GaNbF6 (R-3) by DFT-r2SCAN → energy spacing of the two uppermost valence bands 2.60 eV
HoPd2Si2 (I4/mmm) by DFT-r2SCAN → Vzz(Pd) 1.13 ×10²¹ V/m², EFG asymmetry (Pd) 0.00, Pd quadrupolar coupling constant CQ (absolute value) 18.0 MHz, Pd NQR frequency ν_NQR (highest line) 5.41 MHz, Vzz(Si) 0.50 ×10²¹ V/m², EFG asymmetry (Si) 0.00
MgO (P42/mnm) by DFT-PBEsol → lowest optical phonon frequency at Γ (imaginary shown as negative) 103.2 cm^-1, average ε∞ 2.995, directionally averaged long-wavelength refractive index 1.731, birefringence n∥ − n⊥ relative to the optic axis -0.017 [experimental value: MgO (Fm-3m): refractive index 1.74 (at 589 nm); MgO (cubic, Fm-3m): electronic permittivity 2.964]
Cu3NiBr8 (C2/m) by r2SCAN+U+rVV10 → distance to the convex hull 15 meV atom⁻¹, density 5.06 g cm⁻³
C19H13BrO3S (P-1), V_O defect, Wyckoff position 2i (0.23, 0.6, 0.38), chemical potentials set by the decomposition products by r2SCAN+rVV10 with HSE06 band edges (remark: Its formation energy is below zero at every Fermi level, so either the crystal takes up this defect in bulk, or a competing phase that would limit it isn't listed) → formation energy for EF in the middle of the band gap -0.20 eV
zinc-blende ZnTe, Al_Zn–Cl_Te pair by DFT-HSE06 (remark: the host may rearrange around Al_Zn–Cl_Te(0); Al_Zn–Cl_Te can rearrange into a lower defect) → metastable E(0/+) - E_VBM 0.99 eV, metastable donor ionization energy (0/+) 1.24 eV
Sc4Hf2Tc3Al3 (P-3m1), (10-12) surface by DFT-r2SCAN → work function Φ 3.27 eV
Fd-3m ZrW2(100) on Fm-3m CdO(100) by r2SCAN+rVV10 → shortest interatomic distance across the interface 1.95 Å, interfacial dipole 0.05 eV
Hf3VRu8Ge4 (Pm-3m) by DFT-PBEsol → magnetic moment 0.06 μB/atom
YRhZn (P-62m), (10-10)-oriented surface, d_slab = 6.1 Å by DFT-PBEsol → surface formation energy 1.56 J m⁻²
PtOF2 (Pca21), electron transport by r2SCAN + spin-orbit coupling (remark: The undoped crystal's own electrons and holes change the coefficient by 10 μV/K or more up to 10¹⁸ per cm³ at 600 K and up to 10¹⁹ at 900 K, and the second set's often at heavier doping and lower temperature too. Those values hang on the gap, and on giving electrons and holes the same relaxation time. r2SCAN usually makes a gap too narrow. HSE06 gives these bands a gap of 2.24 eV) → thermoelectric power at 600 K and a carrier density of 1e+18 cm⁻³ -673 uV/K, thermoelectric power at 600 K and a carrier density of 1e+19 cm⁻³ -488 uV/K, thermoelectric power at 600 K and a carrier density of 1e+20 cm⁻³ -293 uV/K, thermoelectric power at 600 K and a carrier density of 1e+21 cm⁻³ -126 uV/K
Ni3PtGa3Al (R3) by DFT-r2SCAN → dip position in the reflection spectrum 690 nm, reflectance at the dip minimum 49 %
Sn3(PO4)2 (C2/c) by DFT-HSE06 → calculated smallest valence-to-conduction band separation at the same k-point 3.84 eV, calculated band gap including spin-orbit coupling 3.37 eV, calculated minimum vertical band gap in the presence of SOC 3.82 eV
Zr3Cu3C (Fd-3m) by DFT-r2SCAN → unscreened Drude ħω_p 2.30 eV, position of the lowest plasmon resonance 15.70 eV, localised surface plasmon Q factor (−ε1/ε2) for 633 nm light 0.25, solar absorptance of an opaque sample 40 %, daylight transmission at 10 nm thickness 27 %, average interband dielectric loss factor ε″ over the 800–2500 nm band 45
YCuSe2 (P2/m), Cu_Y defect, at (0, 0, 0) on Wyckoff site 1a, growth optimized to form this defect by r2SCAN with HSE06 band edges (remark: further charges may be stable) → defect formation energy ΔHD,q (q = 0, EF = EV) 1.88 eV, defect formation energy ΔHD,q (q = -1, EF = EV) 1.97 eV, defect formation energy ΔHD,q (q = -2, EF = EV) 2.26 eV
ZnGaON (Pca21) by DFT-r2SCAN → ω_max 718 cm^-1, maximum longitudinal phonon frequency at the Gamma point 716 cm^-1, average phonon frequency ⟨ω⟩ 369 cm^-1, Debye temperature from the first moment of the phonon density of states 708 K, width of the largest phonon bandgap 40 cm^-1, E_ZPE 68.6 meV atom⁻¹
Li2NpO4 (Imma) by DFT-r2SCAN → distance to the convex hull 41 meV atom⁻¹, cohesive energy of the solid 5.43 eV atom⁻¹, density 6.26 g cm⁻³, E_form (SOC) -2.771 eV atom⁻¹ [experimental value: Li2NpO4 (phase not stated): formation enthalpy -1828.2 kJ/mol, or -2.7069 eV/atom (298.15 K)]
Mg2PdSn2 (I41/amd) by DFT-r2SCAN → DOS(EF) (with SOC) 0.19 per eV per atom
Y5Mg2Ni2 (Cmce) by DFT-r2SCAN → free-carrier plasma frequency 2.22 eV, square root of the mean-square Fermi velocity 2.57 ×10⁵ m/s, interconnect figure of merit ρλ 27.2 ×10⁻¹⁶ Ω m², minimum unscreened plasma frequency 1.79 eV, maximum Drude plasma frequency 2.43 eV, resistivity × MFP along the best axis 23.1 ×10⁻¹⁶ Ω m²
I-4 Cu2ZnGeTe4(001) on F-43m BN(100) by r2SCAN+rVV10 → work of separation 1.20 J m⁻², shortest interatomic distance across the interface 1.92 Å, interfacial dipole 0.21 eV
monoclinic HfMo2O8 (C2/c) by DFT-r2SCAN → εs 12.7
ScFe (Pm-3m), (110)-oriented surface by DFT-r2SCAN → surface formation energy 0.71 J m⁻²
LaAgIn6 (P4/mmm) by DFT-r2SCAN → free-carrier plasma frequency 4.04 eV, square root of the mean-square Fermi velocity 7.67 ×10⁵ m/s, interconnect figure of merit ρλ 24.8 ×10⁻¹⁶ Ω m², minimum unscreened plasma frequency 3.15 eV, maximum Drude plasma frequency 4.42 eV, resistivity × MFP along the best axis 21.4 ×10⁻¹⁶ Ω m²
zinc-blende CdTe (F-43m), Cu_Cd defect by r2SCAN+rVV10 with HSE06 band edges (remark: further charges may be stable) → number of unpaired electrons (q = 0) 1, number of unpaired electrons (q = -1) 0.00
Sr3Hf2O7 (Ccce) by DFT-r2SCAN → mean optical dielectric constant 3.89
Pb(111) on RhSi(001) (FeSi structure) by r2SCAN+rVV10 → work of separation 1.44 J m⁻², W_adh (upper limit 2 × metal surface energy) 0.93 J m⁻², contact angle θ 0 deg, interlayer distance at the interface 2.26 Å
Sr6Pd2Zn (P-31m) by DFT-r2SCAN → Vzz(Sr) 4.73 ×10²¹ V/m², EFG asymmetry (Sr) 0.84, Sr quadrupolar coupling constant CQ (absolute value) 34.8 MHz, Sr NQR frequency ν_NQR (highest line) 5.46 MHz, Vzz(Pd) 0.14 ×10²¹ V/m², EFG asymmetry (Pd) 0.00
Zr2Co2Al (Immm) by DFT-r2SCAN → volume scaling exponent of the magnetic moment 13.3, K 137 GPa
Ga3AlSbAs3 (Amm2) by DFT-r2SCAN (remark: doubtful: the gap is so narrow that the bands may be inverted) → conduction-band effective mass 0.04 mₑ
Ba3SrSb2O9 (P-1), electrons by HSE06 + spin-orbit coupling → maximum PF/τ at 300 K 2.6 ×10¹⁰ W/(m K² s), maximum PF/τ at 600 K 7.4 ×10¹⁰ W/(m K² s), maximum PF/τ at 900 K 12 ×10¹⁰ W/(m K² s)
PrAsS (Pnma) by DFT-r2SCAN → bulk modulus B 80 GPa
TaNb2, film with its surfaces parallel to the (001) planes, approximately 10 Å thick, with V on the outermost Nb sites by DFT (LDA) → work function Φ 3.84 eV